DFT results

r²SCAN+rVV10 with HSE06 band edges gives a native Ba interstitial in Ba2MgAs2 (space group #36) (remark: further charges may be stable) a no. of unpaired e⁻ (charge +2) of 0.00 and a no. of unpaired e⁻ (charge +1) of 1.